First-principles data

r2SCAN+U and HSE06 predicts that NiScTeO6 (P42nm) has an ω$_{LO}$,max of 762 cm^-1.